First-principles data

Cu₂Pd₃Zn [P3̄m1, #164]
functional: SevenNet-l3i5 (machine-learned potential)
cell volume (6 atoms): 83.49 Å³

AgF₅Fe [C2/c, #15]
functional: r²SCAN+U
cell volume V: 395.1 Å³
number of atoms in the cell: 28

Bi₂ClInSe₂Te₂ [Cm, #8]
functional: PBEsol+D3
unit-cell volume (16 atoms): 440.4 Å³

Al5P4Sb [R3m]
functional: PET-OMat-S (machine-learned potential)
unit cell volume (hexagonal axes): 673.6 Å³
number of formula units Z: 3
volume per atom: 22.45 Å³

CdZnIn4O8 [F-43m]
functional: SevenNet-0 (machine-learned potential)
unit-cell volume: 778.4 Å³
number of formula units Z: 4

O₄OsSr [Pbcm, #57]
functional: DFT (r2SCAN)
cell volume (24 atoms): 299.5 Å³

corundum-type O₃V₂
functional: MACE-MPA-0 (machine-learned potential)
cell volume V (hexagonal axes): 319.6 Å³
number of formula units Z: 6

Al₆AsN₃P₂ [Pm, #6]
functional: SevenNet-0 (machine-learned potential)
unit-cell volume: 181.8 Å³
number of formula units Z: 1

CsNb₂O₇Tl [P4/mmm, #123]
functional: DFT-PBEsol
volume of the unit cell (Z = 1): 169.3 Å³

Si5C [P-6m2]
functional: hybrid DFT (HSE06)
cell volume (Z = 2): 199.2 Å³

Fe₂O₅Tl [P1̄, #2]
functional: r²SCAN+U
cell volume V (16 atoms): 183.7 Å³

F₄H₄MgSrZn₂ [Cmmm, #65]
functional: hybrid DFT (HSE06)
volume of the unit cell: 293.7 Å³
number of atoms in the cell: 24

Fe₄InTi₆Zn [I4/mmm, #139]
functional: hybrid DFT (HSE06)
conventional cell volume: 337.9 Å³
number of atoms in the cell: 24

FeNi [I4₁/amd, #141]
functional: SevenNet-0 (machine-learned potential)
cell volume V: 90.52 Å³
number of atoms in the cell: 8
volume per atom: 11.32 Å³

O₄OsRb₂ [I4̄2m, #121]
functional: hybrid DFT (HSE06)
volume of the conventional unit cell: 362.4 Å³
number of formula units Z: 2

double perovskite Ba₂CdO₆W [Fm3̄m, #225]
functional: hybrid DFT (HSE06)
cell volume (Z = 4): 585.8 Å³

Y2HfNb [Pmm2]
functional: PET-MAD-S 1.6 (machine-learned potential)
unit cell volume (Z = 1): 101.2 Å³

SrMnGeO5 [P-3m1]
functional: r²SCAN+U
volume of the conventional unit cell (Z = 2): 227.0 Å³

Mo₃Ta₅ [P4/mmm, #123]
functional: DFT (r2SCAN)
unit cell volume: 135.7 Å³
number of atoms in the cell: 8

HgPSe₂ [R3̄m, #166]
functional: DFT-PBE
unit cell volume (hexagonal axes, 12 atoms): 268.3 Å³

ordered PbZn₂S₂.₅Se₀.₅ [R3m, #160]
functional: PET-MAD-S 1.6 (machine-learned potential)
unit cell volume (hexagonal axes): 877.2 Å³
number of atoms in the cell: 36

CoGeNiSi [P2₁, #4]
functional: PET-MAD-S 1.6 (machine-learned potential)
unit-cell volume: 91.99 Å³
number of atoms in the cell: 8

Mg₂Se₄Sn [I4̄2m, #121]
functional: SG4
cell volume (14 atoms): 392.8 Å³

B₆Fe₁₄Y₃Zr [P6/mmm, #191]
functional: DFT-PBE
unit cell volume (24 atoms): 285.6 Å³